First-principles data

| crystal | space group | case | theory | remark | result |
|---|---|---|---|---|---|
| (10-2)-oriented Ag2F5 surface | P-1 | top layer F, then F and F, from the bulk band edges | r2SCAN | - | surface ionization potential 8.38 eV |
| MgZr6N | P-1 | (031) surface, ending in 3 Zr over MgN | r2SCAN | - | tensile surface stress τ averaged over in-plane directions 1.6 N/m |
| KCdCO3H | P-6m2 | - | r2SCAN | - | formation energy from the elements -1.33 eV per atom |
| zircon-type scandium vanadate | - | vacant O site, under the most favorable growth conditions for the defect | r²SCAN with HSE06 band edges | further charges may be stable | defect formation energy at the valence band maximum (q = +1) -0.61 eV; defect formation energy at the valence band maximum (q = 0) 2.93 eV |
| orthorhombic barium disilicate | - | evaluated at temperature T = 600 K | r2SCAN | - | median mean free path (MFP) of heat-conducting phonons 1.3 nm; thermal-conductivity-weighted median phonon group velocity 2.4 km s⁻¹; median τph (heat carriers) 0.67 ps |
| InVO3 | I2_12_12_1 | - | r²SCAN+U | - | formation energy from the elements -2.20 eV per atom |
| La2SnCl2 | P-3m1 | - | r²SCAN+rVV10 | - | electric field gradient (EFG) Vzz at chlorine nuclei -0.34 ×10²¹ V/m²; electric field gradient asymmetry η at the chlorine nucleus 0.00; magnitude of CQ(Cl) 0.668 MHz; highest ν_NQR(Cl) 0.334 MHz |
| Nb10SnPb | C2/m | -1.5% [100] uniaxial strain | PET-OMAD-S (machine-learned potential) | - | lowest optical-branch frequency at the BZ center (negative for an imaginary mode) 69.61 cm-1 |